DFT results

* C4O2S4 (P21/c): rVV10 volume of the unit cell (Z = 2) 329.7 Å³, volume per atom 16.49 Å³
* Cs2CdGe3Se8 (P212121, orthorhombic): SCAN volume of the unit cell (Z = 4) 1819 Å³
* InGaAsSb (P4mm, tetragonal): MACE-MPA-0 (machine-learned potential) volume of the unit cell 107.0 Å³, number of formula units Z 1, volume per atom 26.74 Å³
* NbSiO4 (C2, monoclinic): r2SCAN+rVV10 volume of the unit cell (144 atoms) 1747 Å³
* YZr2N3 (P-3m1, trigonal): vdW-DF2 volume of the unit cell (Z = 1) 81.48 Å³
* ScCuSi (P63/mmc, hexagonal): r2SCAN volume of the unit cell (6 atoms) 95.16 Å³
* Ca2LaYCu2Se6 (Pm, monoclinic): SevenNet-l3i5 (machine-learned potential) volume of the unit cell 304.3 Å³, number of formula units Z 1
* AgZn2BO4 (Pmn21, orthorhombic): r2SCAN+rVV10 volume of the unit cell 166.2 Å³, number of formula units Z 2
* ZrWO4 (P4/mmm, tetragonal): vdW-DF-cx volume of the unit cell 62.48 Å³, number of atoms in the cell 6
* Ga2SeS (R3m, rhombohedral): MACE-MPA-0+D3(BJ) (machine-learned potential) volume of the unit cell (hexagonal axes) 281.9 Å³, number of formula units Z 3
* Ca2Cu3Ga (R-3m): PET-OMat-S (machine-learned potential) volume of the unit cell (hexagonal axes) 328.7 Å³, number of atoms in the cell 18
* KDyPt4 (F-43m, cubic): PBE volume of the unit cell (Z = 4) 463.7 Å³, volume per atom 19.32 Å³
* C2F6Se (P21/m, monoclinic): HSE06+D3 (remark: doubtful: two programs disagree under rev-vdW-DF2) volume of the unit cell 269.8 Å³, number of formula units Z 2, volume per atom 14.99 Å³
* TaVSe5 (P-1, triclinic): vdW-DF-C09 volume of the unit cell 302.2 Å³, number of atoms in the cell 14, volume per atom 21.59 Å³
* KTlO (P21/m): r2SCAN+rVV10 volume of the unit cell (Z = 2) 143.2 Å³
* BaSr2Ca3Si2Cl4 (C2, monoclinic): HSE06 volume of the unit cell 731.5 Å³, number of atoms in the cell 24
* U3Si (C2/m, monoclinic): r2SCAN volume of the unit cell 152.4 Å³, number of atoms in the cell 8
* LaSc2LuO6 (R3, rhombohedral): r2SCAN+D3(BJ)-ATM volume of the unit cell (hexagonal axes) 388.4 Å³, number of formula units Z 3
* CaThF6 (Cmmm, orthorhombic): PBEsol volume of the unit cell (Z = 4) 401.3 Å³
* Ru2Si3 (Pbcn): SCAN volume of the unit cell (Z = 8) 541.6 Å³
* Fe2Co2Pt3 (I4mm): PET-OMat-S (machine-learned potential) volume of the unit cell 186.9 Å³, number of atoms in the cell 14
* NbRh2Al3 (P4/mmm, tetragonal): LDA volume of the unit cell 83.96 Å³, number of atoms in the cell 6, volume per atom 13.99 Å³
* Cd6ZnS7 (R3m, rhombohedral): PET-OMat-S (machine-learned potential) volume of the unit cell (hexagonal axes) 1062 Å³, number of formula units Z 3
* Rb3Ta3W13S32 (P-6, hexagonal): r2SCAN+rVV10 volume of the unit cell 1214 Å³, number of formula units Z 1